When orthorhombic Be2CsPH2 (Cmcm) is calculated with r²SCAN, the hole mass (along a) is 0.69 m_e and the hole mass (along c) is 2.1 m_e.
We ran HSE06 on hexagonal VSe (P6_3/mmc) (remark: not the ground state; doubtful) and found that its computed band gap is 1.17 eV.
We ran r2SCAN shifted to the HSE06 gap on triclinic InSeO3F (P-1) and found that its onset of direct absorption at 1 per μm is 4.89 eV, its computed onset above band gap is 0.32 eV, its onset of direct absorption at 10 per μm is 5.84 eV, its direct absorption at 589 nm is 0.00 per μm and its efficiency of an ideal solar cell 0.5 μm thick by direct absorption is 0.0 %.
When triclinic C14H11N2O11Tb (P-1) is calculated with r2SCAN+rVV10, the elastic constant (C11) is 117 GPa, the elastic constant (C12) is 17.1 GPa, the elastic constant (C13) is 24.7 GPa, the elastic constant (C22) is 46.7 GPa, the elastic constant (C23) is 16.0 GPa and the elastic constant (C33) is 36.0 GPa.